First-principles data

CsRbAuAs in Ama2 / PET-MAD-S 1.6 (machine-learned potential) / cell volume V: 563.6 Å³ / number of formula units Z: 4
VMnNi₂ in I4/mmm, tetragonal / r²SCAN / volume of the conventional unit cell (8 atoms): 93.84 Å³
Y₃Ag₄InTe₈ in C2/m, monoclinic / GGA-PBEsol / volume of the conventional unit cell: 1144 Å³ / number of formula units Z: 2
Cu₂ScAlSe₄ in Aem2, orthorhombic / GGA-PBEsol / volume of the conventional unit cell: 719.7 Å³ / number of atoms in the cell: 32 / volume per atom: 22.49 Å³
Mg2CdO3 in P42/mmc / GGA-PBEsol / unit cell volume: 196.5 Å³ / number of formula units Z: 2
TaN in P6̄2m, hexagonal / PW91 / unit cell volume: 69.24 Å³ / number of formula units Z: 3 / volume per atom: 11.54 Å³
Sr2MnI6 in P-31m / rVV10 / unit cell volume: 373.4 Å³ / number of atoms in the cell: 9 / volume per atom: 41.49 Å³
SnS₂ in Fd3̄m, cubic / PBE+D3 / volume of the conventional unit cell: 1126 Å³ / number of atoms in the cell: 48